{"compound": "Cs₂PbSe₂O₈", "space_group": "R3̄m, #166", "method": "r2SCAN-L", "computed energy band gap [eV]": 3.63}
{"compound": "VPd₅Au₂", "space_group": "I4/mmm, #139", "method": "SOGGA", "computed energy band gap [eV]": 0.00}
{"compound": "LiHfF₅", "space_group": "C2/c, #15", "method": "hybrid DFT (HSE06)", "computed energy band gap [eV]": 9.29}
{"compound": "MnGeO3", "space_group": "Pbca", "method": "SCAN", "computed energy band gap [eV]": 0.97}
{"compound": "K₂MgZnAs₂", "space_group": "P4̄m2, #115", "method": "DFT (LDA)", "computed energy band gap [eV]": 0.41}
{"compound": "C₅H₂S₄", "space_group": "P2₁2₁2₁, #19", "method": "hybrid DFT (HSE06)", "computed energy band gap [eV]": 2.45}
{"compound": "Cs₂ZnTiSe₄", "space_group": "Fddd, #70", "method": "hybrid DFT (HSE06)", "computed energy band gap [eV]": 2.93}
{"compound": "MnTa₂S₆", "space_group": "C2/m, #12", "method": "HSE06+D3(BJ)", "computed energy band gap [eV]": 0.00}
{"compound": "ZrVC", "space_group": "I4̄2d, #122", "method": "DFT-PBEsol", "computed energy band gap [eV]": 0.00}
{"compound": "Pb₂CdO₂I₂", "space_group": "C2/m, #12", "system": "two-dimensional crystal, 1 layer", "method": "r2SCAN+rVV10", "computed energy band gap [eV]": 2.96}
{"compound": "Ba₂Au₇Sb", "space_group": "P4̄m2, #115", "method": "hybrid DFT (HSE06)", "computed energy band gap [eV]": 0.00}
{"compound": "PdAg₂Se", "space_group": "Cmcm, #63", "method": "DFT (LDA)", "computed energy band gap [eV]": 0.00}